{"compound": "AgSbS2 (silver antimony disulfide)", "space_group": "#43", "method": "r²SCAN+rVV10", "E_f [eV per atom]": -0.24, "experimental value": "AgSbS2 (phase not stated): formation enthalpy -103 kJ/mol, or -0.267 eV/atom (298 K, EMF)"}